First-principles data

crystal	space group	method	result
MnFeAs	Pnma	r²SCAN	unit-cell volume 171.2 Å³; number of formula units Z 4
As2Ga3In2Sb3	#44	GGA-PBEsol	unit cell volume 567.9 Å³; number of formula units Z 2
FeSi-type GaPd	-	revTPSS	cell volume 116.0 Å³; number of formula units Z 4
ClLi3NNi	#44	GGA-PBEsol	cell volume V 191.6 Å³; number of formula units Z 2
CaO12Pb2SrTi4	#139	SevenNet-l3i5 (machine-learned potential)	cell volume (40 atoms) 490.0 Å³
Mg2InNbO6 (magnesium indium niobium oxide)	#146	r2SCAN-L	cell volume V (hexagonal axes) 336.5 Å³; number of formula units Z 3
KO6SbTe	#74	r²SCAN	cell volume V 523.1 Å³; number of formula units Z 4
As2ClFGe2S6	#143	HSE06+D3	unit cell volume (Z = 1) 290.9 Å³
Co6Ge2Mn3P	#63	r²SCAN	unit-cell volume 550.6 Å³; number of formula units Z 4
TaMoB2 (tantalum molybdenum boride)	#38	r²SCAN	unit-cell volume 86.00 Å³; number of formula units Z 2; volume per atom 10.75 Å³
Ti3MoCu2	P-3m1	PET-OMat-S (machine-learned potential)	cell volume V (6 atoms) 89.27 Å³
KNaBe2N2 (potassium sodium beryllium nitride)	#41	r²SCAN	unit-cell volume 316.6 Å³; number of formula units Z 4; volume per atom 13.19 Å³